First-principles data

HSE06+SOC predicts that In0.6875Al0.1875Ga0.125As0.0625P0.9375/In0.4375Al0.5625As0.5625P0.4375 on GaAs(001) has a band offset CBM(In0.4375Al0.5625As0.5625P0.4375) − CBM(In0.6875Al0.1875Ga0.125As0.0625P0.9375) of 0.101 eV, a band offset VBM(In0.6875Al0.1875Ga0.125As0.0625P0.9375) − VBM(In0.4375Al0.5625As0.5625P0.4375) of -0.059 eV, a calculated band gap of In0.6875Al0.1875Ga0.125As0.0625P0.9375 of 1.883 eV and a calculated band gap of In0.4375Al0.5625As0.5625P0.4375 of 1.926 eV.
a dielectric-dependent hybrid+SOC gives KTa0.25Sb0.75O3/AgTa0.25Nb0.75O3 on NdGaO3(001) (remark: this method failed a lab check: barrier for electrons) a band offset CBM(AgTa0.25Nb0.75O3) − CBM(KTa0.25Sb0.75O3) of 0.013 eV.
HSE06+SOC predicts that the In0.125Ga0.875As0.125P0.875/Ga0.125Al0.875As heterojunction, strained to GaAs (001) has a band offset CBM(Al0.875Ga0.125As) − CBM(In0.125Ga0.875As0.125P0.875) of -0.021 eV, a band offset VBM(In0.125Ga0.875As0.125P0.875) − VBM(Al0.875Ga0.125As) of 0.215 eV, a calculated band gap of In0.125Ga0.875As0.125P0.875 of 1.771 eV and a calculated band gap of Ga0.125Al0.875As of 1.965 eV.
a dielectric-dependent hybrid+SOC gives BiScO3/AgNbO3 on AgNbO3(001) (remark: this method failed a lab check: barrier for electrons) a band offset CBM(AgNbO3) − CBM(BiScO3) of -1.42 eV.
HSE06+SOC predicts that the AlN/Ga0.5625Al0.4375N heterojunction, strained to GaN (0001) has a band offset CBM(Al0.4375Ga0.5625N) − CBM(AlN) of -0.857 eV, a calculated band gap of AlN of 5.080 eV and a calculated band gap of Ga0.5625Al0.4375N of 4.003 eV.
HSE06+SOC predicts that the Al0.75In0.25As/Al0.4375In0.5625P heterojunction, strained to Al0.75In0.25As (001) has a band offset CBM(In0.5625Al0.4375P) − CBM(In0.25Al0.75As) of -0.133 eV, a band offset VBM(In0.25Al0.75As) − VBM(In0.5625Al0.4375P) of 0.262 eV, a calculated band gap of Al0.75In0.25As of 1.929 eV and a calculated band gap of Al0.4375In0.5625P of 2.058 eV.
HSE06+SOC gives Zn0.9375Cd0.0625Se/Zn0.375Cd0.625S on GaAs(001) a band offset CBM(Zn0.375Cd0.625S) − CBM(Zn0.9375Cd0.0625Se) of -0.441 eV, a band offset VBM(Zn0.9375Cd0.0625Se) − VBM(Zn0.375Cd0.625S) of 0.641 eV, a calculated band gap of Zn0.9375Cd0.0625Se of 2.23 eV and a calculated band gap of Zn0.375Cd0.625S of 2.43 eV.
HSE06+SOC predicts that the Ge0.28125Si0.71875/Ge0.34375Si0.65625 heterojunction, strained to Si0.75Ge0.25 (001) has a band offset CBM(Si0.65625Ge0.34375) − CBM(Si0.71875Ge0.28125) of 0.0440 eV, a band offset VBM(Si0.71875Ge0.28125) − VBM(Si0.65625Ge0.34375) of -0.0643 eV, a calculated band gap of Ge0.28125Si0.71875 of 1.02 eV and a calculated band gap of Ge0.34375Si0.65625 of 0.996 eV.
HSE06+SOC gives the GaSb/AlSb0.5As0.5 heterojunction, strained to AlAs0.55Sb0.45 (001) a band offset CBM(AlAs0.5Sb0.5) − CBM(GaSb) of -0.0240 eV, a band offset VBM(GaSb) − VBM(AlAs0.5Sb0.5) of 0.940 eV, a calculated band gap of GaSb of 0.650 eV and a calculated band gap of AlSb0.5As0.5 of 1.57 eV.
HSE06+SOC predicts that InAs0.875Sb0.125/In0.1875Al0.8125As0.6875Sb0.3125 on GaSb(001) has a band offset CBM(In0.1875Al0.8125As0.6875Sb0.3125) − CBM(InAs0.875Sb0.125) of 1.08 eV, a band offset VBM(InAs0.875Sb0.125) − VBM(In0.1875Al0.8125As0.6875Sb0.3125) of 0.0975 eV, a calculated band gap of InAs0.875Sb0.125 of 0.135 eV and a calculated band gap of In0.1875Al0.8125As0.6875Sb0.3125 of 1.32 eV.
Experiment gives the interface of ZnTe with CdSe a conduction band offset of 1.35 eV (ZnTe's edge is the higher, film) and a valence band offset of 0.64 eV (ZnTe's edge is the higher, film). HSE06+SOC gives the CdSe/ZnTe heterojunction, strained to ZnTe (001) a band offset CBM(ZnTe) − CBM(CdSe) of 1.38 eV, a band offset VBM(CdSe) − VBM(ZnTe) of -0.768 eV, a calculated band gap of CdSe of 1.38 eV and a calculated band gap of ZnTe of 1.99 eV.
HSE06+SOC predicts that the Ga0.625In0.375As/In0.125Al0.875As0.6875Sb0.3125 heterojunction, strained to InP (001) has a band offset CBM(In0.125Al0.875As0.6875Sb0.3125) − CBM(In0.375Ga0.625As) of 0.840 eV, a band offset VBM(In0.375Ga0.625As) − VBM(In0.125Al0.875As0.6875Sb0.3125) of 0.142 eV, a calculated band gap of Ga0.625In0.375As of 0.602 eV and a calculated band gap of In0.125Al0.875As0.6875Sb0.3125 of 1.584 eV.